Simulation summary

Crystal & Symmetry & Functional & Remark & Result \\
\hline
FeLaMnO$_{5}$ & Pbam & r2SCAN+U shifted to the HSE06 gap & - & refractive index at long wavelengths 2.26; electronic permittivity 5.13; refractive index at 589 nm 2.38; birefringence at long wavelengths 0.176; birefringence at 589 nm 0.223; onset of direct absorption at 1 per μm 3.19 eV \\
K$_{2}$CN$_{2}$ (potassium carbodiimide) & C2/m & hybrid DFT (HSE06) & - & calculated smallest direct gap 4.468 eV \\
Na$_{3}$SbSc$_{2}$Te$_{6}$ & C2/m & r2SCAN+rVV10 & - & distance to the next valence band 0.20 eV \\
HfZn$_{12}$ & I4/mmm & DFT (r2SCAN) & metallic, and in good metals electrons carry most of the heat & bulk over shear modulus 1.75; longitudinal sound speed 4.73 km/s; transverse sound speed 2.69 km/s; mean sound speed 2.99 km/s; Debye temperature 365 K; minimum lattice thermal conductivity 0.95 W/(m K) \\
NbPd$_{14}$Zn & P4/mmm & DFT (r2SCAN) & - & interband ε2 (0.5 eV) 89; interband ε2 (0.75 eV) 67; interband ε2 (1 eV) 54; interband ε2 (1.25 eV) 46; interband ε2 (1.5 eV) 44; interband ε2 (2 eV) 25 \\
GeNb$_{14}$W & Cmmm & DFT (r2SCAN) & - & field gradient Vzz (W) 23.4 ×10²¹ V/m²; field gradient's asymmetry (W) 0.06; field gradient Vzz (Ge) 3.70 ×10²¹ V/m²; field gradient's asymmetry (Ge) 0.53; quadrupole coupling size (Ge) 17.6 MHz; highest NQR line (Ge) 2.86 MHz \\
Na2CdSnBr6 & R3 & r2SCAN with spin–orbit coupling & - & valence spin splitting 6 meV; valence spin splitting coefficient α 0.12 eV Å; conduction spin splitting 0.00 meV; conduction spin splitting coefficient α 0.08 eV Å \\
Sc2CuAuC & P4/mmm & DFT (r2SCAN) & - & quadrupole coupling size (Cu) 44.2 MHz; highest NQR line (Cu) 22.1 MHz; field gradient Vzz (C) 1.26 ×10²¹ V/m²; field gradient's asymmetry (C) 0.00 \\